Calculated properties

Q: What does r²SCAN give for LuBiO4 [P21/c]?
A: The magnitude of e²qQ/h at the Bi site is 136 MHz and the highest-frequency Bi NQR line is 22.4 MHz.

Q: What does PBEsol0 give for B1 F5 Li2 [I4₁/amd]?
A: The theoretical largest energy gap near the Fermi level is 10.76 eV and the theoretical E_gap (HOMO-LUMO) is 10.76 eV.

Task: estimate the perturbation theory (r2SCAN) result for Ag2 Ge1 Hg1 S4 [I4̄2m] (temperature: 900, bands: hse06, carriers: holes, doping: 19).
Answer: ε∞ used in AMSET 7.9

Task: estimate the r2SCAN with spin–orbit coupling result for Ag1 Ca1 F6 Ga1 [P3̄1c].
Answer: r2SCAN+SOC band gap 2.96 eV

Q: What does r2SCAN+rVV10 give for the baddeleyite-structured HfO₂(111)/CuPd(110) interface (remark: this method failed a lab check: a work of adhesion's change between two substrates)?
A: The separation work is 1.29 J m-2, the work of adhesion Wad (at most 2γ_metal) is 1.29 J m-2 and the Young's contact angle is 110 °.

Task: estimate the HSE result for SrCaSeS [R3m].
Answer: ε∞ 4.61, refractive index (RI) 2.15, Δn 0.001, below-gap reflectance 0.133 and electronic polarizability 13.8 Å³ per formula unit

Task: estimate the r²SCAN result for Al1 Ga1 O3 [Pna2₁].
Answer: heat of formation -2.68 eV/atom

Q: What does r2SCAN+U+rVV10 give for cesium cobalt trichloride [P6₃/mmc]?
A: The modulus of rigidity (G) is 12.0 GPa, the elastic modulus (E) is 30.5 GPa, the Poisson ratio is 0.27, the theoretical density is 3.75 g/cm^3, the bulk modulus under hydrostatic loading is 21.9 GPa and the universal anisotropy index A^U is 0.94.

Task: estimate the r²SCAN result for a (011̄2)-oriented Ca1 O6 Pb2 Ru1 surface [R3̄].
Answer: surface energy σ 0.64 J m-2

Task: estimate the r²SCAN result for Ag1 F11 Na1 Zr2 [P1̄].
Answer: avg. on-site spring constant k of Na 47 N/m, avg. on-site spring constant k of Ag 222 N/m, avg. on-site spring constant k of Zr 454 N/m and avg. on-site spring constant k of F 121 N/m

Q: What does r²SCAN give for MgGeZnSe3 [P3m1] (on the lattice of MgSnZnSe3) (remark: doubtful)?
A: The avg. NN distance rNN is 2.779 angstrom.

Task: estimate the r²SCAN result for Sb10 Zn13 [C2].
Answer: theoretical density 6.37 g/cm^3, E_hull (compound itself excluded from the hull) 21 meV per atom and E_coh 1.98 eV/atom

Q: What does GGA-PBEsol give for Al4 Ni1 Pt2 Ru1 [Cmmm]?
A: The density of electronic states g(E) within roughly 0.2 eV on either side of the Fermi level is 0.330 states/eV per atom.

Task: estimate the r²SCAN result for Mg6 Pd2 Pt1 [P3̄m1].
Answer: interband contribution to ε2 at 3 eV 7.2 and interband contribution to ε2 at 5 eV 3.7

Q: What does HSE give for Mn on Ga's site in α-Ga2O3 [R-3c]?
A: The (+/0) level relative to the valence band maximum is 2.41 eV, the (+/0) level's depth below the conduction band minimum is 2.21 eV, the (0/-) level relative to the valence band maximum is 3.32 eV and the (0/-) level's depth below the conduction band minimum is 1.30 eV.

Task: estimate the r²SCAN result for Be1 Na6 S4 [P6₃mc].
Answer: ω_max 492 1/cm, highest LO phonon frequency at Γ 492 1/cm, phonon band centre 204 1/cm, Debye characteristic temperature from the first moment of the phonon spectrum 392 K, width of the largest phonon bandgap 112 1/cm and ZPVE 38.0 meV per atom

Q: What does MACE-MPA-0 (machine-learned potential) give for Al1 Ga1 Rh2 Ti2 [P6̄m2]?
A: The wavenumber of the lowest-lying optical phonon at the Brillouin zone centre (negative if imaginary) is -95.90 1/cm.

Task: estimate the HSE result for Co1 Lu1 O1 P1 [P4/nmm] (under biaxial strain of +0.75% in the (001) plane).
Answer: density of electronic states g(E) within roughly 0.2 eV on either side of the Fermi level 0.138 states/eV per atom, spin polarisation of the electronic states near the Fermi level 32.65 %, highest spin moment of any atom 0.754 Bohr magnetons, ΔE vs. the undeformed cell 1.225 meV per atom and average in-plane stress (tensile positive) 1.964 GPa

Q: What does r2SCAN+rVV10 give for Cl3 In1 K1 Li1 [P2₁/m]?
A: The me* is 1.40 mₑ.

Q: What does SevenNet-l3i5+D3(BJ) (machine-learned potential) give for O7 Si2 Sr1 Zr1 [Cmcm]?
A: The wavenumber of the lowest-lying optical phonon at the Brillouin zone centre (negative if imaginary) is 66.54 1/cm.

Q: What does r2SCAN+rVV10 give for the (112) surface of BaCdPo2 [Pnma]?
A: The surface energy σ is 0.49 J m-2.

Task: estimate the r2SCAN+rVV10 result for Ba2CaH6 [Cmce].
Answer: heat of formation -0.58 eV/atom

Q: What does HSE give for Cu5 Mo4 O30 Sr10 W1 [C2/m]?
A: The theoretical energy gap including spin-orbit interaction is 3.25 eV.

Q: What does OFR2 give for HfCuZn4 [P6/mmm] (on the lattice of HfPdZn4)?
A: The density of electronic states g(E) within roughly 0.2 eV on either side of the Fermi level is 0.405 states/eV per atom.